Computed values

compound	space group	functional	remark	magnetization M [Bohr magnetons per atom]
KYZrO$_{4}$	Pmc2$_{1}$	r²SCAN	-	0.0
NpIr$_{2}$Si$_{2}$	P4/nmm	r²SCAN	-	0.0
WIr$_{2}$Co	Amm2	MS-B86bl	-	0.3
CoAgZn$_{2}$	P4/mmm	r²SCAN	-	0.0
rhombohedral Sb	R$\bar{3}$m	r²SCAN+D4	-	0.0
Sr3MoO5	P4/mmm	r²SCAN+rVV10	-	0.0
Hf$_{2}$Al$_{3}$	Fdd2	r²SCAN	-	0.0
NaBC	P6$_{3}$/mmc	r²SCAN+rVV10	-	0.0
Zr$_{4}$Fe$_{3}$Ru	P4/mmm	r²SCAN	-	0.0
La$_{2}$ThTe$_{3}$	Immm	r²SCAN	-	0.0
Sc$_{6}$Cu$_{2}$Ag	Immm	r²SCAN	-	0.1
TmMg3Au2	P-62m	r²SCAN	4f moments left out	0.0